Computed values

TaTiO4 (No. 65) by CHGNet 0.3.0 (machine-learned potential) => cell volume V 137.8 Å³, number of atoms in the cell 12
KLiIrCl6 (No. 149) by MACE-MPA-0 (machine-learned potential) => unit cell volume (9 atoms) 257.2 Å³, volume per atom 28.57 Å³
VMn2Al (No. 225) by GGA-PBEsol (remark: doubtful) => unit cell volume (16 atoms) 189.2 Å³
Tl3HgF3 (No. 8) by optB86b-vdW => cell volume 315.6 Å³, number of formula units Z 2
Ga2SeS2 (No. 160) by r2SCAN+rVV10 => cell volume V (hexagonal axes, Z = 3) 317.7 Å³
La3Ni2Ga4 (No. 12) by r²SCAN => unit-cell volume 388.8 Å³, number of atoms in the cell 18
Mg2Zn2S3Se (No. 160) by HSE => conventional cell volume (hexagonal axes) 529.7 Å³, number of atoms in the cell 24, volume per atom 22.07 Å³
LiH2PO4 (Fdd2) by GGA-PBEsol => volume of the conventional unit cell 579.8 Å³, number of atoms in the cell 64, volume per atom 9.060 Å³
RbBa2O6At (No. 148) by PET-MAD-S 1.6 (machine-learned potential) => unit cell volume (hexagonal axes, 30 atoms) 550.5 Å³
Ga5AlSb6 (No. 156) by AM05 => unit cell volume 350.1 Å³, number of formula units Z 1
CsYTe2 (No. 160) by SCAN => unit cell volume (hexagonal axes, Z = 3) 477.2 Å³
MnFe2Co (No. 47) by MEAM (force field) => cell volume V (Z = 1) 47.06 Å³
zircon-type TiSiO4 by PET-MAD-S 1.6+D3(BJ) (machine-learned potential) => unit cell volume (Z = 4) 230.5 Å³
YAsTe (No. 129) by r2SCAN+rVV10 => volume of the conventional unit cell 149.4 Å³, number of atoms in the cell 6
Mo2WRu4Co (C2/m) by PET-MAD-S 1.6 (machine-learned potential) => unit cell volume (Z = 2) 223.8 Å³
Na2FeH4 (No. 139) by optB86b-vdW => conventional cell volume 132.3 Å³, number of atoms in the cell 14